Computed values

Crystal	Symmetry	System	Method	Remark	Result
monoclinic TeSeO	P2_1/m	conduction-band electrons	r2SCAN with spin–orbit coupling	-	thermopower at 900 K for a doping level of 1e+18 cm⁻³ -639 μV K⁻¹; thermopower at 900 K for a doping level of 1e+19 cm⁻³ -442 μV K⁻¹; thermopower at 900 K for a doping level of 1e+20 cm⁻³ -256 μV K⁻¹; thermopower at 900 K for a doping level of 1e+21 cm⁻³ -122 μV K⁻¹
tetragonal Yb-Cu-Ga compound YbCu4Ga8	I4/mmm	-	r2SCAN	-	optical reflectivity R at 450 nm 71 %; optical reflectivity R at 550 nm 72 %; optical reflectivity R at 633 nm 73 %; optical reflectivity R at 650 nm 73 %
orthorhombic Pd-Pt-Ag compound Pd4PtAg	Fddd	-	r2SCAN	-	plasma frequency ω_p 3.74 eV; Fermi velocity v_F (rms) 2.95 ×10⁵ m/s; electrical resistivity times electron MFP 13.0 ×10⁻¹⁶ Ω m²; plasma frequency along the direction where it is lowest 3.35 eV; maximum plasma energy ħω_p 4.15 eV; resistivity–mean free path product along the best axis 10.5 ×10⁻¹⁶ Ω m²
HfS2 monolayer supported on Cr(110)	-	-	r2SCAN+rVV10 with HSE06 band edges	this method failed a lab check: a barrier's change between two contacts, against spectra	n-SBH 0.464 eV; p-SBH 1.589 eV
monoclinic V-Cr-Ga compound VCr2Ga2	C2/m	-	r2SCAN	-	formation energy -0.17 eV per atom
triclinic TlRu2(P2O7)2	P-1	-	r2SCAN	-	formation energy -1.90 eV per atom
α-Ga4GeO8	C2/m	Al on Ge's site	r2SCAN with HSE06 band edges	-	300 K emission peak width (FWHM) for capture of a CBM electron by the 0 charge state 0.69 eV
rhombohedral magnesium scandium tin oxide (MgSc2SnO6)	R3	-	PBEsol	-	single-crystal elastic constant C33 239.5 GPa; single-crystal elastic constant C44 78.44 GPa; Voigt-Reuss-Hill Poisson ratio ν_VRH 0.297; polycrystalline longitudinal elastic wave velocity v_l 7.519 km/s; transverse sound velocity v_t of the polycrystalline aggregate 4.042 km/s; elastic-constant Debye temperature T_D 596.1 K
tetragonal YTeF	P4/nmm	at 300 kelvin	r2SCAN+rVV10	-	frequency at 50% cumulative lattice thermal conductivity 66 cm^-1; frequency at 90% cumulative lattice thermal conductivity 151 cm^-1
Ta3V2W	Cmmm	-	r2SCAN	-	plasma frequency ω_p 2.95 eV; Fermi velocity v_F (rms) 2.56 ×10⁵ m/s; electrical resistivity times electron MFP 16.8 ×10⁻¹⁶ Ω m²; plasma frequency along the direction where it is lowest 2.57 eV; maximum plasma energy ħω_p 3.18 eV; resistivity–mean free path product along the best axis 14.8 ×10⁻¹⁶ Ω m²
monoclinic lanthanum molybdenum oxide (La2Mo4O15)	P2_1/c	(001) in-plane biaxial strain of -0.5%	MACE-MPA-0 (machine-learned potential)	-	total energy per atom referenced to zero strain 0.171 meV per atom; average in-plane normal stress (+ tensile, − compressive) -0.338 GPa
Cu2C2N2SeS	P3m1	2 + 2 superlattice	MACE-MPA-0 (machine-learned potential)	-	formation energy 0.13 eV per atom
cubic Mo(110)/hexagonal Lu(0001) interface, coincidence cell 2	-	-	r2SCAN+rVV10	-	W_sep 3.82 J m⁻²; shortest film–substrate distance 2.77 angstrom; work function difference (Mo minus Lu) 1.22 eV
tetragonal Zr-Zn-Ga compound ZrZnGa2	P4/mmm	-	HSE06	without LO-TO splitting	highest Γ-point phonon frequency 240 cm^-1
zircon-type bismuth vanadium tetraoxide	-	vanadium-on-Bi antisite	r2SCAN with HSE06 band edges	-	unpaired electron number in the q = +2 state 0.00; unpaired electron number in the q = +1 state 1; unpaired electron number in the q = 0 state 2; unpaired electron number in the q = -1 state 3
orthorhombic Ni-Ir-Zn compound Ni3IrZn4	Pmmm	-	r2SCAN	-	real part of the relative permittivity at 633 nm -6.6; ε″(633 nm) 19
tetragonal manganese gallium aluminum selenide (MnGaAlSe4)	I-4	-	r2SCAN+rVV10	-	ab-plane hole mass 2.4 m_e; m_h* along c 1.9 m_e
amorphous La2Hf2O7	-	Y on La's site	HSE06	this method missed its lab check; a learned potential made the glass; only 2 of 6 sites gave a value	standard deviation over sites of the vertical charge transition level above the VBM, charge -1 to 0 0.16 eV
monoclinic Zn(HSeO3)2·2H2O	P2_1/c	-	r2SCAN+rVV10 shifted to the HSE06 gap	-	refractive index at 589 nm at 45° to the c axis 1.69; RI at 589 nm (along b) 1.79; real part of the refractive index at 589 nm with the electric field 14° off the a axis 1.80
tetragonal Co-Ni-Ir compound Co4NiIr4	I4/mmm	-	r2SCAN	-	average atomic basin volume of cobalt from Bader analysis 10.1 Å^3; average atomic basin volume of nickel from Bader analysis 9.8 Å^3; average atomic basin volume of iridium from Bader analysis 15.4 Å^3
monoclinic Ba-Sr-Au-Sn compound BaSrAu2Sn	C2	-	LDA	-	calculated E_g 0.00 eV
monoclinic barium manganese chromium oxide (BaMnCrO6)	Pc	-	r2SCAN+U	-	mass per unit volume 4.44 g/cm3; signed distance to the hull of all other phases (positive above) 37 meV per atom
CrTeBr	I41md	-	HSE06	-	calculated smallest direct band-gap energy E_g,dir 1.77 eV
Mg0.7Ta0.3O1.45/MoS2 monolayer heterojunction	-	-	r2SCAN with hybrid band edges	a learned potential made the glass; this method failed its lab check	CBO (barrier for electrons) 2.733 eV; VBO (barrier for holes) 1.422 eV
Ba2Cu4BiSb3	P-4m2	-	r2SCAN	-	CIE L* 71; CIELAB red-green coordinate a* -3; b* (CIELAB color) -7; chroma (C*_ab) 8
monoclinic BaZn2(PO4)2	P2_1/c	point defect K_Ba, at the chemical potential limit most favorable to the defect	r2SCAN with HSE06 band edges	further charges may be stable	E_f(q = 0, E_F = E_VBM) 1.16 eV; E_f(q = -1, E_F = E_VBM) 2.79 eV
monoclinic Sc-Mg-Ni compound Sc8MgNi2	C2/m	-	r2SCAN	-	number of 3d electrons per scandium atom in filled states 1.9; Sc 3d-band center vs. E_F (occupied states) -1.20 eV; number of 3d electrons per nickel atom in filled states 8.8; Ni 3d-band center vs. E_F (occupied states) -2.38 eV
tetragonal silver indium aluminum telluride (AgIn4AlTe8)	P-42m	-	optB88-vdW	-	formation energy -0.33 eV per atom
orthorhombic iridium tungsten oxide (Ir3WO8)	Immm	-	BLYP	-	calculated E_g 0.00 eV
cubic ScAl3(111)/tetragonal BaCu2O2(100)	-	-	r2SCAN+rVV10 with HSE06 band edges	this method failed a lab check: a barrier's change between two metals on one substrate	n-SBH 0.92 eV; p-SBH 1.67 eV
Ge2W2Mo3N4Te6S2	P3	-	HSE06	-	calculated smallest direct band-gap energy E_g,dir 1.57 eV; calculated band gap with SOC 1.38 eV; mass per unit volume 6.83 g/cm3; signed distance to the hull of all other phases (positive above) 15 meV per atom
trigonal MgAs2O6	P-31m	at 300 kelvin	r2SCAN	-	κ_L along a in a single 100 nm grain 16 W m⁻¹ K⁻¹; grain-interior phonon thermal conductivity parallel to b at 100 nm grain size 16 W m⁻¹ K⁻¹; intragranular κ_lat along the c axis (grain size 100 nm) 5.8 W m⁻¹ K⁻¹